We ran r2SCAN+rVV10 on SrCeN₂ [R3̄m, rhombohedral] and found that its total magnetic moment is 0.00 μB/formula unit.

When Co₄Pt [P2₁/m, monoclinic] is calculated with r2SCAN+rVV10, the net moment is 7.8 μB/formula unit.

When SrHfN₂ [P4/nmm, tetragonal] is calculated with r2SCAN+rVV10, the net magnetic moment is 0.00 μB per formula unit.

When RbEuS₂ [R3̄m, rhombohedral] is calculated with r2SCAN (remark: the magnetic order is undecided), the net moment per formula unit is 6.0 μB.

We ran r2SCAN+rVV10 on NbSe₂I₂ [C2/m, monoclinic] and found that its magnetic moment per formula unit is 0.00 μB.

We ran r2SCAN on SrY₂Se₃ [P3̄m1, trigonal] and found that its magnetic moment is 0.00 μB/formula unit.

We ran r2SCAN+rVV10 on WTeI [F4̄3m, cubic] and found that its magnetic moment is 0.00 μB/formula unit.

When WTe₂ [Pmn2₁, orthorhombic] is calculated with r2SCAN+rVV10, the magnetic moment per formula unit is 0.00 μB.